MgRhF₆ (R3̄, No. 148) was studied in DFT-r2SCAN, where its unit-cell volume (hexagonal axes) equals 292.8 Å³, its number of atoms in the cell equals 24 and its volume per atom equals 12.20 Å³. Within MACE-MPA-0 (machine-learned potential), ZrCuGe₂ (P4/nmm, No. 129) is found to have a unit-cell volume (Z = 2) of 134.3 Å³ and a volume per atom of 16.79 Å³. Within r2SCAN+D4, BS (boron monosulfide) (P6̄2c, No. 190) is found to have a unit-cell volume (56 atoms) of 795.8 Å³. Within OFR2, ZrAgGa (I4mm, No. 107) is found to have a unit-cell volume (6 atoms) of 106.4 Å³ and a volume per atom of 17.73 Å³. Within DFT (LDA), LiTeF₆ (Fm3̄m, No. 225) is found to have a unit-cell volume of 482.9 Å³, a number of atoms in the cell of 32 and a volume per atom of 15.09 Å³. Rb₂TiTeSeS (C2/m, No. 12) was studied in r2SCAN+rVV10, where its unit-cell volume (24 atoms) equals 843.8 Å³. SrIn₂As₂ (P6₃/mmc, No. 194) was studied in DFT-r2SCAN, where its unit-cell volume equals 285.9 Å³ and its number of formula units Z equals 2. Within r2SCAN+rVV10, PbSn₇O₁₆ (Cmmm, No. 65) is found to have a unit-cell volume (Z = 2) of 586.6 Å³. Ba₃PbO₅ (P4̄3m, No. 215) was studied in MS1, where its unit-cell volume equals 193.7 Å³, its number of atoms in the cell equals 9 and its volume per atom equals 21.52 Å³. B₂O₃ (boron oxide) (P4₁2₁2, No. 92) was studied in DFT-HSE06, where its unit-cell volume equals 256.4 Å³ and its number of formula units Z equals 4. Within PBE+U, Ag₂MnNiO₄ (C2/c, No. 15) is found to have a unit-cell volume (32 atoms) of 373.4 Å³. B₃NAs₂ (P3m1, No. 156) was studied in PET-OMat-S (machine-learned potential), where its unit-cell volume (12 atoms) equals 136.7 Å³.